DFT results

perovskite CaTiO3 (Pnma) was studied in DFT (PBEsol), where its unit cell volume equals 220.6 Å³, its number of atoms in the cell equals 20 and its volume per atom equals 11.03 Å³.